First-principles data

At the r2SCAN+rVV10 level, BiPtSb in P2_13 shows a unit cell volume (Z = 4) of 288.5 Å³ and a volume per atom of 24.04 Å³.

At the PBE level, Au2Ba in Pnma shows a unit-cell volume (Z = 4) of 362.6 Å³.